r²SCAN+rVV10 predicts that PaSb₂ [P4/nmm] has a unit-cell volume of 162.2 Å³ and a number of atoms in the cell of 6.
r²SCAN+D3(BJ) gives MgTe [P4/nmm] a volume of the unit cell (4 atoms) of 124.4 Å³.
HSE06 gives Mg6SnAl [P4/mmm] a unit cell volume (8 atoms) of 172.5 Å³ and a volume per atom of 21.56 Å³.
r2SCAN gives Li₇TaO₆ [R3] a cell volume (hexagonal axes) of 385.6 Å³ and a number of atoms in the cell of 42.